Task: estimate the r2SCAN result for NbFe4B2 in Cmmm.
Answer: Nb-site V_zz 4.69 ×10²¹ V/m², EFG asymmetry parameter η at the Nb site 0.71, absolute value of the nuclear quadrupole coupling constant of niobium 36.3 MHz, highest-frequency Nb NQR line 5.80 MHz, B-site V_zz -0.50 ×10²¹ V/m² and EFG asymmetry parameter η at the B site 0.01

Q: What does r2SCAN give for tetragonal MgPd9Zn2 in P4/mmm?
A: The average volume per atom is 14.7 A^3/atom.

Q: What does r²SCAN+U shifted to the HSE06 gap give for Mg6NiMnO8 in P4/mmm?
A: The RI at 589 nm (polarization ⊥ c) is 1.83 and the refractive index at 589 nm for light polarized along c is 1.80.

Q: What does HSE06 give for rhombohedral Ba3O6RbSb in R-3c?
A: The calculated band gap E_g is 4.26 eV.

Q: What does HSE06 give for triclinic C14H16CuF6N8O6S2 in P-1?
A: The calculated band gap E_g is 4.06 eV.

Task: estimate the r2SCAN result for ErPdTl in P-62m.
Answer: r.m.s. amplitude of thermal vibration of Er along the c-axis at T = 298 K 0.086 Å, root-mean-square displacement of erbium perpendicular to the c axis at 298 K 0.104 Å, r.m.s. amplitude of thermal vibration of Pd along the c-axis at T = 298 K 0.112 Å, root-mean-square displacement of palladium perpendicular to the c axis at 298 K 0.094 Å, r.m.s. amplitude of thermal vibration of Tl along the c-axis at T = 298 K 0.103 Å and root-mean-square displacement of thallium perpendicular to the c axis at 298 K 0.091 Å

Q: What does HSE06 give for MgTiI4 in P2/m?
A: The calculated band gap E_g is 2.51 eV.

Task: estimate the r²SCAN+rVV10 result for C16H11BrO2 in P-1.
Answer: theoretical density 1.73 g cm⁻³

Task: estimate the r2SCAN result for a (100) film of NiPPd (around 14 Å in thickness, indices relative to the ordered structure's axes, outermost Ni exchanged for Pt).
Answer: electronic density of states near the Fermi level (within about 0.2 eV) 0.394 states/eV per atom

Task: estimate the r2SCAN result for a (010)-oriented surface of monoclinic AgAuS4 in P2/c (outermost layer Ag, subsurface 2 S).
Answer: isotropic surface stress f (tensile positive) -0.4 N/m

Q: What does r2SCAN give for tetragonal DyGe2Pt2 in P4/nmm?
A: The plasma energy is 4.78 eV, the rms band velocity at the Fermi level is 5.50 ×10⁵ m/s, the figure of merit ρ_0λ is 12.7 ×10⁻¹⁶ Ω m², the minimum plasma frequency is 3.34 eV, the highest plasma frequency ω_p in any direction is 5.36 eV and the ρ × λ (best axis) is 10.2 ×10⁻¹⁶ Ω m².

Task: estimate the r²SCAN+U result for monoclinic Fe4MgO7Sr in Cc.
Answer: theoretical density 4.59 g cm⁻³ and decomposition energy (negative if stable) 81 meV atom⁻¹

Task: estimate the PBEsol result for orthorhombic Al2N3Y in Amm2.
Answer: average volume per atom 12.4 A^3/atom

Task: estimate the r2SCAN result for tetragonal Ni2PtSn in P4/mmm.
Answer: bulk modulus B_0 198 GPa

Task: estimate the r2SCAN result for tetragonal CuRh4Sn3Sr2 in P-4m2.
Answer: Sr-site V_zz 0.80 ×10²¹ V/m², EFG asymmetry parameter η at the Sr site 0.32, absolute value of the nuclear quadrupole coupling constant of strontium 5.90 MHz, highest-frequency Sr NQR line 0.975 MHz, Cu-site V_zz -0.20 ×10²¹ V/m² and EFG asymmetry parameter η at the Cu site 0.00

Q: What does HSE06 give for tetragonal ordered Au3In0.5Ga0.5 in P4/mmm?
A: The calculated band gap E_g is 0.00 eV.

Task: estimate the r2SCAN result for LiCu3Rh6O12 in P-31m.
Answer: average volume per atom 11.6 A^3/atom

Task: estimate the r2SCAN result for hexagonal FeGaNd3S7 in P63.
Answer: effective electron mass in the c direction 2.0 m0

Q: What does r²SCAN+U give for Cs2MnO2 in Ibam?
A: The bulk modulus B_0 is 27 GPa.

Q: What does r²SCAN+rVV10 give for monoclinic BiLa5S4 in C2/m?
A: The plasma energy is 3.58 eV, the rms band velocity at the Fermi level is 4.99 ×10⁵ m/s, the figure of merit ρ_0λ is 19.9 ×10⁻¹⁶ Ω m², the minimum plasma frequency is 3.24 eV, the highest plasma frequency ω_p in any direction is 3.76 eV and the ρ × λ (best axis) is 18.3 ×10⁻¹⁶ Ω m².

Task: estimate the r2SCAN result for monoclinic Cu2HgS3SiTe in Cm (for T = 300 K).
Answer: κ_L ∥ a (within one 100 nm grain) 0.78 W/(m·K), κ_L ∥ b (within one 100 nm grain) 0.71 W/(m·K) and single-grain lattice thermal conductivity κ_l (c axis, 100 nm grain) 0.61 W/(m·K)

Task: estimate the r2SCAN result for Ca2HfZrO6 in P21/c.
Answer: position of the strongest Raman peak 440 cm^-1, percentage of the total Raman spectral area in the strongest line 16, Raman efficiency of the strongest peak 36 ×10⁻⁹ per cm per sr, Raman scattering efficiency dS/dΩ summed over all modes 230 ×10⁻⁹ per cm per sr and orientationally averaged clamped-ion permittivity 4.17

Task: estimate the r2SCAN result for tetragonal AuPdSn4 in P4/mmm.
Answer: elastic constant C11 93.5 GPa, elastic constant C12 78.6 GPa, elastic constant C13 66.8 GPa, elastic constant C33 107 GPa, elastic constant C44 7.5 GPa and elastic constant C66 20.1 GPa

Task: estimate the PET-OMAD-S (machine-learned potential) result for tetragonal Al2Ir3Ta in P4/mmm.
Answer: average volume per atom 14.1 A^3/atom